Calculated properties

YbZr2F11 (space group Ibam) / r²SCAN / average QTAIM charge of Yb 2.42 e / average QTAIM charge of Zr 2.93 e / average QTAIM charge of F -0.75 e
orthorhombic Sc2SSe2 (space group Immm, no. 71) / TASK / electron effective mass m* 0.53 mₑ